Formula, Symmetry, Case, Functional, Result
rhombohedral SrAuS2, R-3m, -, r²SCAN, density of states within about 0.2 eV of the Fermi level 1.310 states/eV per atom; mean Fermi velocity 1.665 10⁵ m/s; elastic constant C11 32.28 GPa; elastic constant C12 22.16 GPa; elastic constant C13 34.23 GPa; elastic constant C33 64.41 GPa
hexagonal Pd2BiTe, P-6m2, -1.2% axial strain in the [1-100] direction, HISS, "density of states within about 0.2 eV of the Fermi level 0.361 states/eV per atom; mean Fermi velocity 6.982 10⁵ m/s; energy relative to the unstrained cell 0.475 meV/atom; uniaxial stress, positive in tension -0.629 GPa"
orthorhombic NbPt2Cu, Pmmm, same cell size and shape as WPt2Cu, HSE, density of states within about 0.2 eV of the Fermi level 0.390 states/eV per atom; mean Fermi velocity 7.525 10⁵ m/s
Ag2Al3, I4/mmm, -, TM, density of states within about 0.2 eV of the Fermi level 0.255 states/eV per atom
PtCo5Ni4, P3m1, -, TM, density of states within about 0.2 eV of the Fermi level 1.064 states/eV per atom; spin polarisation near the Fermi level -69.17 %; largest spin moment on one atom 1.871 μB
Sc2HfWO, P4/mmm, -, GGA-PBEsol, density of states within about 0.2 eV of the Fermi level 0.582 states/eV per atom; shear modulus (Hill average) 75.59 GPa; Young's modulus (Hill average) 194.6 GPa; elastic constant C11 216.1 GPa; elastic constant C12 128.9 GPa; elastic constant C13 113.5 GPa
Ta2Ru, C2/m, +2.4% uniaxial strain along [100], GGA-PBEsol, "density of states within about 0.2 eV of the Fermi level 0.685 states/eV per atom; energy relative to the unstrained cell 5.148 meV/atom; uniaxial stress, positive in tension 4.262 GPa"
tetragonal NiAgCu2, I4/mmm, -, LDA, density of states within about 0.2 eV of the Fermi level 0.453 states/eV per atom; mean Fermi velocity 5.564 10⁵ m/s
trigonal SbAl3N2P2, P3m1, -, r²SCAN+D4, density of states within about 0.2 eV of the Fermi level 0.173 states/eV per atom
orthorhombic NbRh, Pmma, -, LDA, density of states within about 0.2 eV of the Fermi level 1.017 states/eV per atom; mean Fermi velocity 4.094 10⁵ m/s
orthorhombic Sr2Pd2Ag, Immm, shear strain of +2.25% between the [010] and [100] directions, HSE, density of states within about 0.2 eV of the Fermi level 0.271 states/eV per atom; energy relative to the unstrained cell 1.323 meV/atom; shear stress 0.754 GPa
monoclinic SnZrS3Se, Cm, -, PBEsol+SOC, density of states within about 0.2 eV of the Fermi level 0.154 states/eV per atom
trigonal HfZrMo2N4, P3m1, -, mBEEF, density of states within about 0.2 eV of the Fermi level 0.405 states/eV per atom
orthorhombic barium monosilicide, Cmcm, -, HISS, density of states within about 0.2 eV of the Fermi level 0.154 states/eV per atom
hexagonal Nb4ZnSnC2, P-6m2, "(11-20)-oriented surface, 6.3 Å thick film", r²SCAN+D3(BJ), density of states within about 0.2 eV of the Fermi level 0.663 states/eV per atom
ZrRh2, Fd-3m, on the lattice of ZrCo2, TM, density of states within about 0.2 eV of the Fermi level 0.853 states/eV per atom